Simulation summary

Sr$_3$As$_{10}$P$_4$ in No. 14
functional: r²SCAN
ε$_{inf}$: 9.08

SrTeO$_3$ in No. 161
functional: r²SCAN
ε$_{inf}$: 3.68
frequency of the lowest Γ-point optical mode: 90 1/cm
max. Gamma-point phonon frequency (incl. LO/TO splitting): 737 1/cm
mean infrared-active phonon frequency: 150 1/cm

ZnBaSiO$_4$ in No. 82
functional: r²SCAN
ε$_{inf}$: 2.97
frequency of the lowest Γ-point optical mode: 119 1/cm
max. Gamma-point phonon frequency (incl. LO/TO splitting): 983 1/cm
mean infrared-active phonon frequency: 172 1/cm

LaBN$_2$ in No. 36
functional: r²SCAN
ε$_{inf}$: 6.19
frequency of the lowest Γ-point optical mode: 41 1/cm
max. Gamma-point phonon frequency (incl. LO/TO splitting): 1318 1/cm
mean infrared-active phonon frequency: 186 1/cm

ordered Cs$_{0.5}$Na$_{0.5}$BF$_4$ in No. 148
functional: r²SCAN
ε$_{inf}$: 1.79
min. optical phonon freq.: 54 1/cm
max. Gamma-point phonon frequency (incl. LO/TO splitting): 1143 1/cm
Pekar factor 1/ε$_∞$ − 1/ε_0: 0.320

ZrNb2O6F2 in Cmm2
functional: r²SCAN
ε$_{inf}$: 3.88
min. optical phonon freq.: -21 1/cm
max. Gamma-point phonon frequency (incl. LO/TO splitting): 950 1/cm
refractive index for light polarised along the slowest principal axis: 2.10
largest principal component of the Born dynamical charge on zirconium: 8.77 e

Hg$_2$P$_3$Cl in No. 15
functional: r²SCAN
ε$_{inf}$: 10.01

ZrTaO$_6$B in No. 146
functional: r²SCAN
ε$_{inf}$: 4.26

SnPb$_2$F$_6$ in No. 11
functional: r²SCAN
ε$_{inf}$: 3.42

zircon-type ScVO4 in I41/amd
functional: r²SCAN
ε$_{inf}$: 4.66
min. optical phonon freq.: 104 1/cm
max. Gamma-point phonon frequency (incl. LO/TO splitting): 975 1/cm
negative-permittivity bandwidth in the 770–1250 cm⁻¹ range: 150 1/cm

Nd2Ti2O7 in P21/c
functional: r²SCAN
ε$_{inf}$: 5.18
frequency of the lowest Γ-point optical mode: -9 1/cm
max. Gamma-point phonon frequency (incl. LO/TO splitting): 806 1/cm

defect chalcopyrite Ga$_2$HgSe$_4$ in No. 82
functional: r²SCAN
ε$_{inf}$: 7.53
frequency of the lowest Γ-point optical mode: 48 1/cm
max. Gamma-point phonon frequency (incl. LO/TO splitting): 268 1/cm